First-principles data

hybrid DFT (HSE06) gives orthorhombic Pb₃C in Cmme, orthorhombic a lowest Γ-point phonon frequency excluding acoustic modes (imaginary reported as negative) of -69.24 cm-1.

SevenNet-l3i5 (machine-learned potential) predicts that hexagonal UReB₃ in P6₃/mmc, hexagonal (ε_biax = +3.6% in the (0001) plane) has a lowest Γ-point phonon frequency excluding acoustic modes (imaginary reported as negative) of 90.23 cm-1.